First-principles data

Task: estimate the MACE-MPA-0+D3(BJ) (machine-learned potential) result for tetragonal Cs2HfBr5I [I4mm].
Answer: volume of the unit cell (18 atoms) 671.5 Å³